According to r2SCAN, C4CoHgN4Se4 [I-4] has a mean net atomic charge of Hg from Bader analysis of 0.46 e, a mean net atomic charge of Co from Bader analysis of 1.43 e, a mean net atomic charge of C from Bader analysis of 0.78 e, a mean net atomic charge of N from Bader analysis of -1.42 e and a mean net atomic charge of Se from Bader analysis of 0.16 e.